{"formula": "orthorhombic CsRbIBr", "sg": "Imm2", "xc": "r²SCAN", "volume of the unit cell [Å³]": 795.1, "number of atoms in the cell": 16}
{"formula": "InSb-I", "xc": "GGA-PBE", "conventional cell volume [Å³]": 288.6, "number of atoms in the cell": 8}
{"formula": "trigonal CdMg₅S₆", "sg": "P3m1", "xc": "HSE", "conventional cell volume (Z = 1) [Å³]": 277.2}
{"formula": "cubic Be₄Se₃S", "sg": "P4̄3m", "xc": "LAK", "unit cell volume [Å³]": 134.5, "number of atoms in the cell": 8}
{"formula": "tetragonal Ge₃Te", "sg": "P4/mmm", "xc": "r2SCAN+rVV10", "cell volume V [Å³]": 89.86, "number of formula units Z": 1, "volume per atom [Å³]": 22.47}
{"formula": "tetragonal Ba₄Hf₃PbO₁₂", "sg": "P4/mmm", "xc": "MACE-MPA-0 (machine-learned potential)", "unit cell volume [Å³]": 305.4, "number of atoms in the cell": 20}
{"formula": "RhCu3Al3", "sg": "R3m", "xc": "HISS", "cell volume V (hexagonal axes, 21 atoms) [Å³]": 283.8, "volume per atom [Å³]": 13.51}
{"formula": "tetragonal Co₃Ni₁₂Rh", "sg": "P4/mmm", "xc": "r²SCAN", "unit cell volume (16 atoms) [Å³]": 173.9}
{"formula": "hexagonal TiNiGa", "sg": "P6̄2m", "xc": "optB88-vdW", "unit cell volume [Å³]": 124.9, "number of formula units Z": 3}
{"formula": "haydeeite (Cu₃Mg(OH)₆Cl₂)", "xc": "SCAN", "cell volume V [Å³]": 192.1, "number of atoms in the cell": 18, "volume per atom [Å³]": 10.67}
{"formula": "Bi2Mg4O9", "sg": "P-3c1", "xc": "r2SCAN0", "cell volume (Z = 2) [Å³]": 335.1, "volume per atom [Å³]": 11.17}
{"formula": "tetragonal SnGe₃Pb₆", "sg": "I4̄m2", "xc": "MS1", "cell volume [Å³]": 699.4, "number of atoms in the cell": 20, "volume per atom [Å³]": 34.97}
{"formula": "orthorhombic ScCoSi", "sg": "Fmmm", "xc": "GGA-PBEsol", "unit cell volume [Å³]": 339.6, "number of formula units Z": 8}
{"formula": "gamma-Na₂ZrF₆", "xc": "PBE0", "cell volume [Å³]": 488.9, "number of formula units Z": 4}
{"formula": "Ag2CdGeSe2Te2", "sg": "C2", "xc": "GGA-PBEsol", "cell volume V (Z = 2) [Å³]": 452.3}
{"formula": "orthorhombic SrGaSi", "sg": "Pmmm", "xc": "MACE-MPA-0 (machine-learned potential)", "unit cell volume (Z = 2) [Å³]": 144.3}